Q: What does r2SCAN give for rock-salt europium selenide?
A: The TO phonon at Γ is 134 cm⁻¹.
When EuSe (Fm-3m) is measured, the zone-centre TO phonon is 134 cm⁻¹ (cubic, 2 K, IR measurement).